NbO(PO4) (P4/n)
functional: DFT-r2SCAN
energy gain on self-trapping of an excess electron: 0.63 eV
energy of the self-trapped electron level below the conduction band edge: 1.46 eV
E_CBM − E_level for an electron self-trapped on niobium: 1.46 eV

Nb2WO8 (Pmn21)
functional: DFT-r2SCAN
energy gain on self-trapping of an excess electron: 0.18 eV
energy of the self-trapped electron level below the conduction band edge: 0.78 eV

Pb5Zr2Ti3O15 (Amm2)
functional: DFT-r2SCAN
energy gain on self-trapping of an excess electron: 0.54 eV
energy of the self-trapped electron level below the conduction band edge: 1.50 eV
self-trapping energy of a metal- or metalloid-centered electron polaron: 0.54 eV